DFT (LDA) run on RuGa2Al6 (P-62m) finished: density of electronic states g(E) within roughly 0.2 eV on either side of the Fermi level = 0.276 states/eV per atom
r2SCAN+rVV10 run on orthorhombic PdCaSb2 (Cmcm) finished: main component Vzz of the EFG tensor at Ca = -0.46 ×10²¹ V/m², asymmetry parameter of the electric field gradient at Ca = 0.83, magnitude of e²qQ/h at the Ca site = 0.452 MHz, highest-frequency Ca NQR line = 0.090 MHz, main component Vzz of the EFG tensor at Pd = 4.05 ×10²¹ V/m², asymmetry parameter of the electric field gradient at Pd = 0.21